First-principles data

Calculations on C₁₂H₈O₄ [P-1] with r2SCAN+rVV10 yield an energy above hull of 192 meV/atom, a cohesive energy of 5.45 eV/atom and a density of 1.43 g/cm³.

Calculations on CuCrRuO₆ [Cc] with r2SCAN+U yield an energy above hull of 120 meV/atom and a density of 5.59 g/cm³.

With DFT-r2SCAN, we obtain for Ba₂AgF₈ [Immm] an energy above hull of 40 meV/atom, a cohesive energy of 4.01 eV/atom and a density of 5.26 g/cm³.

With r2SCAN+rVV10, we obtain for CsLi2OsBr8 [P-1] an energy above hull of 49 meV/atom, a cohesive energy of 3.05 eV/atom, a density of 4.60 g/cm³ and a formation energy with spin-orbit coupling of -1.010 eV/atom.

With r2SCAN+rVV10, we obtain for Rb2Au2SnS4 [P-1] an energy above hull of 0.0 meV/atom, a cohesive energy of 3.58 eV/atom, a density of 5.31 g/cm³ and a formation energy with spin-orbit coupling of -0.787 eV/atom.

Calculations on K₂FeO₄ [Pnma] with r2SCAN+U yield an energy above hull of 73 meV/atom and a density of 2.89 g/cm³. Experiment gives it a density of 2.829 g/cm³.

With r2SCAN+U, we obtain for Ag₃MnF₆ [P2₁/c] an energy above hull of 8 meV/atom and a density of 5.91 g/cm³.

With DFT-r2SCAN, we obtain for hexagonal Dy(OH)3 [P63/m] (remark: 4f levels left out) an energy above hull of 0.0 meV/atom and a density of 5.94 g/cm³. Experimentally, Dy(OH)3 (P63/m) has a density of 5.86 g/cm³.

With r2SCAN+U, we obtain for MgNi₂O₄ [P-1] an energy above hull of 125 meV/atom and a density of 4.95 g/cm³.

Calculations on LiGaCl₄ [P2₁/c] with DFT-r2SCAN yield an energy above hull of 0.0 meV/atom, a cohesive energy of 3.21 eV/atom and a density of 2.45 g/cm³.

Calculations on Cs₂AgCmI₆ [Fm-3m] with r2SCAN+rVV10 yield an energy above hull of 19 meV/atom, a cohesive energy of 3.15 eV/atom, a density of 5.24 g/cm³, a net moment of 0.00 μB per formula unit and a formation energy with spin-orbit coupling of -1.375 eV/atom.

Calculations on CsCuCl2F [I4/mmm] with r2SCAN+U+rVV10 yield an energy above hull of 66 meV/atom and a density of 4.09 g/cm³.

With r2SCAN+U, we obtain for PmMo₃(BO₃)₄ [R32] (remark: 4f levels left out) an energy above hull of 32 meV/atom, a density of 4.97 g/cm³ and a net moment without 4f moments of 0.00 μB per formula unit.

With DFT-r2SCAN, we obtain for RbGdMo₂O₈ [P-3m1] an energy above hull of 38 meV/atom, a cohesive energy of 5.81 eV/atom and a density of 3.85 g/cm³.

With DFT-r2SCAN, we obtain for ErAcO₃ [Pnma] (remark: 4f levels left out) an energy above hull of 0.0 meV/atom and a density of 9.41 g/cm³.

Calculations on Cs₂Sc₂ZrS₆ [C2/m] with r2SCAN+rVV10 yield an energy above hull of 0.0 meV/atom, a cohesive energy of 5.14 eV/atom and a density of 3.55 g/cm³.